Simulation summary

Compound & Space group & Method & Remark & Result \\
\hline
monoclinic NiWO4 & - & HSE06 & other calculations of this phase find no net moment & magnetic moment 2.00 μB per formula unit \\
Na3Cu2SiP3 & #59 & r2SCAN+rVV10 & - & magnetic moment 0.00 μB/formula unit \\
Pt3BrCl5 & C2 & rev-vdW-DF2 & - & magnetic moment 0.00 μB/formula unit \\
LiTlCdSe3 & #8 & r2SCAN+rVV10 & - & net moment per formula unit 0.00 μB \\
KHAs2O6 & #1 & HSE06 & - & total spin moment per formula unit 0.00 μB \\
PrPdSn & #62 & r2SCAN & 4f moments left out & total magnetic moment 0.00 μB per formula unit \\
Mn2ZnCoGe2 & #187 & PBEsol & another spin order may be lower & total magnetic moment per formula unit 5.43 μB \\
Nb3NiSe6 & P6322 & SCAN & not the ground state & magnetic moment 1.52 μB per formula unit \\
Cd2Ge2AsP3 & #5 & r2SCAN & - & total magnetic moment 0.00 μB per formula unit \\
Ti3Mn3Sn2 & #224 & r2SCAN & - & magnetic moment 5.74 μB/formula unit \\
cubic BaVO3 & - & PBE & doubtful & total magnetic moment 0.26 μB per formula unit \\
Ti2Fe3Ga & #194 & PW91 & doubtful & magnetic moment 3.34 μB/formula unit \\
MoAuAl & #91 & r2SCAN & - & total magnetic moment 0.00 μB/formula unit \\
Ti3Ni4As4 & #215 & r2SCAN & - & total spin moment 0.00 μB per formula unit \\
Y3ScSi3 & #14 & r2SCAN & the magnetic order is undecided & total magnetic moment 1.23 μB per formula unit \\
GdMgAg2 & #225 & r2SCAN & - & total magnetic moment 0.00 μB per formula unit \\
Ba3Zr2O5(O2)2 & #36 & r2SCAN+rVV10 & - & net moment per formula unit 0.00 μB \\
Ta2Cr3Ge & #194 & r2SCAN & - & total magnetic moment 0.00 μB per formula unit \\
ThCo2 & #65 & r2SCAN & - & total spin moment per formula unit 0.00 μB \\
TaCo2Al & #225 & optB88-vdW & - & net magnetic moment 1.73 μB per formula unit \\
TlAl31Ge16Te16 & #3 & HSEsol & - & M_tot per f.u. 0.00 Bohr magnetons \\
K2Pt2Sn & Immm & r2SCAN+rVV10 & - & net moment 0.00 μB/formula unit \\
Zn3BN3 & R-3 & r2SCAN & - & total spin moment 0.00 μB/formula unit \\
Cr5Ge3 & #140 & revTPSS & in its own antiferromagnetic order & net moment per formula unit 0.00 μB \\